Q: What does PET-MAD-S 1.6 (machine-learned potential) give for anatase O2Ti?
A: The unit cell volume (12 atoms) is 136.1 Å³.

Q: What does PET-MAD-S 1.6+D3(BJ) (machine-learned potential) give for KGaSTe (R3m)?
A: The unit cell volume (hexagonal axes, 12 atoms) is 405.0 Å³.

Task: estimate the r2SCAN+rVV10 result for Tl2IF (R-3m).
Answer: unit cell volume (hexagonal axes, Z = 3) 351.8 Å³

Task: estimate the rigid-ion Morse (force field) result for barium zirconium titanium oxide (Ba2ZrTiO6) (P4/mmm, tetragonal).
Answer: unit cell volume 137.7 Å³ and number of formula units Z 1

Task: estimate the DFT (r2SCAN) result for GeSi7Ti4 (P-1, triclinic).
Answer: unit cell volume 345.8 Å³ and number of formula units Z 2

Task: estimate the DFT (r2SCAN) result for the Fe-Au compound FeAu5 (Cmmm, orthorhombic).
Answer: unit cell volume 202.7 Å³ and number of atoms in the cell 12

Q: What does r2SCAN+rVV10 give for Ba2Ca2P2Se (I4/mmm, tetragonal)?
A: The unit cell volume is 458.2 Å³, the number of formula units Z is 2 and the volume per atom is 32.73 Å³.

Q: What does DFT-PBEsol give for the Mo-Ni-Ga compound MoNiGa (I4mm, tetragonal)?
A: The unit cell volume (6 atoms) is 78.27 Å³.

Task: estimate the DFT-PBEsol result for O2Si (Ima2, orthorhombic).
Answer: unit cell volume (24 atoms) 434.4 Å³ and volume per atom 18.10 Å³

Q: What does HISS give for Sr2NiCuP2 (P-6m2)?
A: The unit cell volume is 121.1 Å³, the number of atoms in the cell is 6 and the volume per atom is 20.18 Å³.

Q: What does DFT (r2SCAN) give for perovskite CaO3Sn?
A: The unit cell volume is 247.4 Å³ and the number of formula units Z is 4.

Q: What does DFT (LDA) give for HgSeSnTe (Pm, monoclinic)?
A: The unit cell volume is 210.0 Å³ and the number of formula units Z is 2.

Task: estimate the DFT (r2SCAN) result for the Hf-Zn-Ga compound Hf3Zn4Ga4 (Immm, orthorhombic).
Answer: unit cell volume 359.3 Å³, number of formula units Z 2 and volume per atom 16.33 Å³

Task: estimate the DFT (r2SCAN) result for barium strontium niobium oxide (Ba7Sr8NbO16) (R-3m, rhombohedral).
Answer: unit cell volume (hexagonal axes, 96 atoms) 1765 Å³

Q: What does DFT (r2SCAN) give for tantalum cobalt boride (Ta3CoB4) (Amm2, orthorhombic)?
A: The unit cell volume (Z = 8) is 666.9 Å³.

Task: estimate the DFT-PBEsol result for Co2HfSi2 (I4/mmm).
Answer: unit cell volume 129.7 Å³ and number of formula units Z 2

Q: What does EAM (force field) give for the Co-Pt-Ni compound Co5Pt4Ni4 (I4/m, tetragonal)?
A: The unit cell volume is 310.0 Å³ and the number of formula units Z is 2.

Q: What does DFT (LDA) give for R8 Ge (R-3)?
A: The unit cell volume (hexagonal axes) is 475.5 Å³ and the number of atoms in the cell is 24.

Q: What does DFT (r2SCAN) give for the Mn-Pt compound MnPt2 (Pnma, orthorhombic)?
A: The unit cell volume is 179.3 Å³ and the number of formula units Z is 4.

Task: estimate the DFT (r2SCAN) result for cadmium zinc oxide (CdZn2O3) (Cmc2_1, orthorhombic).
Answer: unit cell volume 315.1 Å³ and number of atoms in the cell 24

Task: estimate the r2SCAN+rVV10 result for AsBaMgPSr (Cmc2_1, orthorhombic).
Answer: unit cell volume (Z = 4) 585.6 Å³

Q: What does DFT-PBE give for tantalum boride (Ta2B) (P-3m1, trigonal)?
A: The unit cell volume is 44.03 Å³ and the number of formula units Z is 1.

Q: What does r2SCAN+rVV10 give for sodium yttrium chloride (Na3YCl6) (R-3, rhombohedral)?
A: The unit cell volume (hexagonal axes, Z = 6) is 1585 Å³.

Task: estimate the r2SCAN+rVV10 result for magnesium bismuth antimonide (Mg6Bi3Sb) (Cmc2_1, orthorhombic).
Answer: unit cell volume (40 atoms) 1174 Å³

Task: estimate the LDA+SOC result for the Zr-W-Al compound Zr2WAl2 (P4/mbm, tetragonal).
Answer: unit cell volume (Z = 2) 177.2 Å³ and volume per atom 17.72 Å³

Task: estimate the DFT-PBEsol result for rubidium tin bromide (RbSn2Br5) (I4/mcm, tetragonal).
Answer: unit cell volume 999.7 Å³, number of formula units Z 4 and volume per atom 31.24 Å³

Task: estimate the DFT (r2SCAN) result for cadmium telluride (CdTe).
Answer: unit cell volume 282.0 Å³ and number of formula units Z 4

Q: What does DFT (r2SCAN) give for the V-Mn-Ir compound VMn3Ir4 (Pmmm, orthorhombic)?
A: The unit cell volume is 109.4 Å³, the number of formula units Z is 1 and the volume per atom is 13.67 Å³.

Task: estimate the DFT (r2SCAN) result for barium yttrium niobium oxide (Ba3YNb2O9) (P-3m1, trigonal).
Answer: unit cell volume (15 atoms) 220.2 Å³

Task: estimate the DFT (r2SCAN) result for manganese iron cobalt germanide (MnFe5CoGe) (Pm, monoclinic) (remark: doubtful).
Answer: unit cell volume 191.2 Å³ and number of atoms in the cell 16

Task: estimate the DFT (r2SCAN) result for bismuth manganese vanadium oxide (Bi7MnV8O32) (P1, triclinic).
Answer: unit cell volume 639.8 Å³ and number of atoms in the cell 48

Task: estimate the DFT (r2SCAN) result for the La-Ag-Au compound La3Ag2Au4 (C2/m, monoclinic).
Answer: unit cell volume 438.3 Å³ and number of atoms in the cell 18